With r2SCAN meta-GGA, we obtain for Pd2HfGe in Cmcm an E_f of -0.71 eV/atom.